Calculated properties

Compound, Symmetry, Theory, Remark, Result
Ti4Pt4Si3Ge, P-43m, DFT (PBEsol), -, unit cell volume (12 atoms) 201.2 Å³
V4Si3Ge, R3, hybrid DFT (HSE06), -, unit cell volume (hexagonal axes) 315.6 Å³; number of formula units Z 3; volume per atom 13.15 Å³
Zn3Mn2Zr, P4/mmm, PET-OMat-S (machine-learned potential), -, unit cell volume 92.33 Å³; number of formula units Z 1
Sn5CdS6, Cmm2, DFT (LDA), -, unit cell volume (Z = 2) 556.6 Å³
Ca2SeSO6, Pmn2_1, DFT (PBE), -, unit cell volume (20 atoms) 292.7 Å³
Al9Mg5YC10, P1, r2SCANh, -, unit cell volume (25 atoms) 296.2 Å³
TiAlB4, P6/mmm, DFT (PBEsol), -, unit cell volume (Z = 2) 101.2 Å³; volume per atom 8.433 Å³
Al5V4, I4/mmm, hybrid DFT (HSE06), -, unit cell volume (18 atoms) 253.9 Å³
PtTiSi, F-43m, DFT (PBE), -, unit cell volume (Z = 4) 205.0 Å³
WLuSr2O6, C2/m, hybrid DFT (HSE06), -, unit cell volume (20 atoms) 271.7 Å³; volume per atom 13.58 Å³
TePI, P3m1, PET-MAD-S 1.6+D3(BJ) (machine-learned potential), -, unit cell volume (Z = 1) 88.86 Å³; volume per atom 29.62 Å³
Ca2Mg6Y, P6/mmm, DFT (PBEsol), -, unit cell volume (Z = 1) 244.2 Å³
PdAgF6, Cc, DFT (r2SCAN), -, unit cell volume (32 atoms) 420.5 Å³
CuLaSe2, R-3m, SevenNet-l3i5 (machine-learned potential), -, unit cell volume (hexagonal axes) 406.9 Å³; number of atoms in the cell 12
ZrAgRbSeS2, Cmcm, r2SCAN+rVV10, -, unit cell volume 594.7 Å³; number of atoms in the cell 24; volume per atom 24.78 Å³
InAl5As4Bi2, P3m1, DFT (PBEsol), -, unit cell volume 317.1 Å³; number of atoms in the cell 12
Ru2BaO6, P-31m, r2SCAN+rVV10, -, unit cell volume 132.6 Å³; number of formula units Z 1
CuCaLiF6, R-3, DFT (r2SCAN), -, unit cell volume (hexagonal axes) 663.1 Å³; number of formula units Z 6
Pd2CaSiAs, I4mm, DFT (r2SCAN), -, unit cell volume 179.5 Å³; number of atoms in the cell 10; volume per atom 17.95 Å³
NbTi2CN2, P3m1, PET-OMat-S (machine-learned potential), -, unit cell volume 61.71 Å³; number of formula units Z 1
Au2Mo3Ta, Amm2, DFT (PBEsol), -, unit cell volume (Z = 2) 193.6 Å³
Zn2Ca2P3, C2/m, DFT (r2SCAN), -, unit cell volume (28 atoms) 554.1 Å³
InAu2Ag, Cmc2_1, SevenNet-0 (machine-learned potential), doubtful: it relaxed to a cell whose proportions differ from the given one's by over 8%, unit cell volume (16 atoms) 315.6 Å³
ScInN2, P3m1, DFT (PBE), -, unit cell volume 61.18 Å³; number of formula units Z 1